First-principles data

With evGW@r²SCAN, we obtain for Al2SiO5 (space group No. 58) (pressure: 16 GPa) a computed Eg^dir of 8.812 eV and a median optical transition energy E_med of 17.78 eV. In experiments on Al2SiO5 (andalusite, Pnnm) at ambient pressure, the band gap is 9.2 eV (300 K, normal-incidence specular reflectance). Calculations on the (001) surface of Rb2CdZn2GeTe6 (space group C2/c) with r²SCAN yield an E_vac − E_VBM of 4.47 eV. With r²SCAN, we obtain for CaNi4As3 (space group P4/mmm) a phonon energy ħω below which 50% of the resistivity ρ(77 K) arises of 8.7 meV. Calculations on TlBaVF6 (space group No. 156) with r²SCAN+U yield an effective density of states at the valence band edge at 300 K of 2.1e+21 per cm³, an energy separation to the next valence band of the same spin of 0.02 eV and an energy distance to the opposite-spin VBM of 1.63 eV.